Computed values

r²SCAN run on Rh2NbSn (space group I4/mmm, no. 139) (remark: the magnetic order is undecided) finished: net magnetization = 0.1 Bohr magnetons per atom